{"compound": "FeCo4Sb4", "space_group": "I4/m", "method": "SOGGA", "remark": "another spin order may be lower", "net moment per formula unit [μB]": 3.37}
{"compound": "BaCoAlO4", "space_group": "Pm", "method": "r2SCAN+U", "net moment per formula unit [μB]": 0.00}
{"compound": "Cs2CdTeI2", "space_group": "Imm2", "method": "r2SCAN+rVV10", "net moment per formula unit [μB]": 0.00}
{"compound": "Fe4P2O11", "space_group": "P-1", "method": "r2SCAN", "remark": "not the ground state", "net moment per formula unit [μB]": 20.00}
{"compound": "Na2Ba2V3F12", "space_group": "P-3", "method": "r2SCAN+U", "net moment per formula unit [μB]": 0.00}
{"compound": "Rh2Pt9Zn", "space_group": "P4/mmm", "method": "r2SCAN", "net moment per formula unit [μB]": 0.00}
{"compound": "InTe2", "space_group": "P-3m1", "method": "r2SCAN+rVV10", "net moment per formula unit [μB]": 0.00}
{"compound": "VZnGa2", "space_group": "P4/mmm", "method": "r2SCAN", "remark": "another spin order may be lower", "net moment per formula unit [μB]": 1.16}